{"formula": "Li2AgIn", "sg": "No. 216", "xc": "HSE06", "unit cell volume (16 atoms) [Å³]": 284.1}
{"formula": "Pt7Ni", "sg": "Fm-3m", "xc": "HSEsol", "remark": "doubtful: the run may have ended in a false, metastable or unconverged electronic or spin state", "unit cell volume (32 atoms) [Å³]": 462.1}
{"formula": "full-Heusler Co2FeGe", "xc": "PET-OMat (a learned potential that was trained on PBE), at its own relaxed structure and not DFT's", "unit cell volume [Å³]": 188.6, "number of atoms in the cell": 16, "volume per atom [Å³]": 11.79}
{"formula": "Rb3As9P2", "sg": "Pbcn", "xc": "r2SCAN+rVV10", "unit cell volume (56 atoms) [Å³]": 1771}